{"formula": "tetragonal Li2MgHgF6 (lithium magnesium mercury fluoride)", "sg": "P4/mmm", "xc": "r²SCAN+D3(BJ)", "electron band mass [m_0]": 0.53}
{"formula": "rhombohedral Zn2Ga2O5 (zinc gallium oxide)", "sg": "R3m", "xc": "DFT (PBEsol)", "electron band mass [m_0]": 0.19}